First-principles data

[GW (G0W0@PBE)] zinc-blende AlAs in F-43m, -0.5% uniaxial strain along [001]: calculated E_gap = 1.97 eV; vs experiment: unstrained AlAs (F-43m): band gap = 2.15 eV (300 K)
[PBE] IrAu in No. 187: calculated E_gap = 0.00 eV